Q: What does r2SCAN+rVV10 give for IrLa4Se2S(100) surface (#10) (top layer La, then La and IrSe and, on the other side, top layer SeS, then La)?
A: The surface energy γ̄ (mean of top and bottom surfaces) is 1.36 J m⁻² and the mean tensile surface stress averaged over in-plane directions is -0.4 N/m.

Task: estimate the r2SCAN meta-GGA result for TlLa2 (#187).
Answer: modulus of elasticity in shear 21 GPa and Young's modulus of elasticity 54 GPa